First-principles data

Compound; Symmetry; Case; Theory; Remark; Result
cubic C; Fd-3m; Be on a lattice site neighboring B on a lattice site; HSE06; shallow levels aren't counted; "highest charge state in which the defect is stable 0 e; lowest stable charge state -2 e"
monoclinic ZrO2; -; interstitial H atom neighboring a Zr vacancy; HSE06; "the host may rearrange around v_Zr–H_i(+1); shallow levels aren't counted"; highest charge state in which the defect is stable 1 e